Computed values

[r²SCAN] AgCuPd (Cmcm, No. 63): mean Bader charge on palladium atoms = -0.26 e, mean Bader charge on copper atoms = 0.19 e, mean Bader charge on silver atoms = 0.07 e